Computed values

We ran r2SCAN+rVV10 on the Li(110)/TmAu(110) interface, coincidence cell 2 and found that its work of separation is 1.55 J/m², its shortest distance across is 2.65 Å and its contact potential is -0.401 eV.

We ran r²SCAN on orthorhombic CaMg2Ag (space group Cmcm) and found that its nearest neighbours (Mg–Ag) is 2.85 Å and its nearest neighbours (Ca–Ag) is 3.08 Å.

We ran HSE06 + spin-orbit coupling on negative charge carriers (e⁻) in rhombohedral SnSb2Te4 (space group R-3m) and found that its highest power factor over relaxation time (with a coefficient of at least 100 microvolt per K, 300 K) is 3.0 ×10¹⁰ W/(m K² s).

We ran r²SCAN on hexagonal YFe3Ga2 (space group P6/mmm) and found that its unscreened plasma energy of free electrons is 3.95 eV, its least unscreened plasma energy over polarisations is 2.80 eV, its lowest plasmon is 15.88 eV, its plasmonic quality −ε1/ε2 at 633 nm is 0.16, its sunlight absorbed by an opaque piece is 42 % and its daylight through a 10 nm film is 28 %.

We ran r2SCAN with HSE06 band edges on the Si_i defect in orthorhombic distrontium silicide (space group Pnma) and found that its transition level above valence band (+2/+1) is 0.30 eV and its transition level below conduction band (+2/+1) is 0.51 eV.

When monoclinic Na2BiInS4 (space group P2/m) is calculated with r²SCAN, the calculated least direct gap is 2.31 eV and the calculated band gap with spin-orbit coupling is 1.51 eV.

We ran PBEsol on InAu2Sb (space group Pm) (+0.75% uniaxial strain along [010]) and found that its lowest optical phonon at the zone centre (negative if imaginary) is 38.89 cm⁻¹.

When orthorhombic SrCa3Lu8O16 (space group Pmc21) is calculated with an estimate of Ce³⁺'s light (r2SCAN+U ΔSCF and a learned potential's force constants, scaled to measurement), the estimated energy of Ce³⁺'s 5d-4f emission is 2.44 eV.

When orthorhombic BaSr3Ge2 (space group Pmc21) (T = 600 K) is calculated with r²SCAN, the cubic forces at classical thermal displacements percent of harmonic is 26, the four phonon percent of heat carrying phonons scattering is 21 and the tunnelling percent of conductivity is 43.

We ran HSE06 + spin-orbit coupling on tetragonal CsAuCl3 perovskite (space group I4/mmm) and found that its undoped carriers of each sign (600 K) is 1.2e+16 per cm³ and its undoped carriers of each sign (900 K) is 4.6e+17 per cm³.

We ran r2SCAN+rVV10 on orthorhombic bismuth (space group Pmmn) and found that its energy of formation is 0.04 eV/atom.

We ran r2SCAN+rVV10 on monoclinic AgTeSe4 (space group P2/c) and found that its bulk modulus is 39 GPa.

When orthorhombic V5Al (space group Cmmm) is calculated with r²SCAN (remark: metallic, and in good metals electrons carry most of the heat), the electronic thermal conductivity by Wiedemann Franz at 300 K is 13 W/(m K), the bulk over shear modulus is 1.91, the longitudinal sound speed is 6.63 km/s, the transverse sound speed is 3.68 km/s, the mean sound speed is 4.10 km/s, the Debye temperature is 507 K and the minimum lattice thermal conductivity is 1.3 W/(m K).

When tetragonal PtVO4 (space group I41md) is calculated with r²SCAN, the mean Bader charge (Pt) is 1.74 e, the mean Bader charge (V) is 2.21 e and the mean Bader charge (O) is -0.99 e.

When orthorhombic Ag3TaTe2Se2 (space group Cmm2) is calculated with r2SCAN+rVV10 and r2SCAN, the elastic constant (C44) is 7.3 GPa, the elastic constant (C55) is 5.7 GPa and the elastic constant (C66) is 16.4 GPa.

We ran r²SCAN on hexagonal Nb7Ru6B8 (space group P6/m) and found that its rms displacement along one axis at 298 K (Nb) is 0.048 Å, its rms displacement along one axis at 298 K (Ru) is 0.052 Å and its rms displacement along one axis at 298 K (B) is 0.065 Å.

We ran r2SCAN+rVV10 on tetragonal Ba4Bi2N (space group I4/mmm) and found that its plasma frequency is 2.25 eV, its rms Fermi velocity is 4.03 ×10⁵ m/s, its resistivity times mean free path is 44.2 ×10⁻¹⁶ Ω m², its lowest plasma frequency is 0.73 eV, its highest plasma frequency is 2.71 eV and its resistivity times mean free path along best axis is 31.4 ×10⁻¹⁶ Ω m².

When a neutral Pt vacancy (site 2 of 4) in HfPt4Se9Te (space group P3m1) (45-atom cell, from the pure elements) is calculated with MACE-MPA-0 (machine-learned potential) (remark: doubtful: it includes the strain energy of another functional's geometry), the defect formation energy is 2.06 eV.

When hexagonal BaNiCuSi (space group P63mc) is calculated with r²SCAN, the colour CIELAB (L*) is 77, the colour CIELAB (a*) is 0.00, the colour CIELAB (b*) is 15 and the colour CIELAB (C*) is 15.

When holes in Mg2AsN3 (space group Cmc21) is calculated with r2SCAN + spin-orbit coupling, the highest power factor over relaxation time (with a coefficient of at least 100 microvolt per K, 300 K) is 17 ×10¹⁰ W/(m K² s).

When monoclinic AuSiAs (space group C2) (T = 300 K) is calculated with r²SCAN, the lattice thermal conductivity (a) is 20 W/(m K), the lattice thermal conductivity (b) is 29 W/(m K) and the lattice thermal conductivity (c) is 31 W/(m K).

When holes in BaSnGe3O9 (space group P-6c2) is calculated with HSE06 + spin-orbit coupling, the Seebeck coefficient at 600 K (doping 1e+18 per cm³) is 776 μV/K, the Seebeck coefficient at 600 K (doping 1e+19 per cm³) is 578 μV/K, the Seebeck coefficient at 600 K (doping 1e+20 per cm³) is 379 μV/K and the Seebeck coefficient at 600 K (doping 1e+21 per cm³) is 180 μV/K.

We ran PBEsol+D3(BJ) on SrLa2Hg3 (space group P4/mmm) (+4.5% shear strain between [100] and [001]) and found that its density of states within about 0.2 eV of the Fermi level is 0.965 states/eV per atom, its energy relative to the unstrained cell is 5.473 meV/atom and its shear stress is 1.383 GPa.

We ran r²SCAN on a Ni3Sn4 contact on O-terminated diamond(100) and found that its interface energy is -1.70 J/m².